Compound	Symmetry	Theory	Result
NaCuPuTe3	Cmcm, no. 63	r2SCAN+rVV10	computed least direct gap 0.18 eV
NiSb2F8	C2/c, no. 15	HSE06 hybrid DFT	computed least direct gap 5.86 eV; computed band gap with spin-orbit coupling 5.75 eV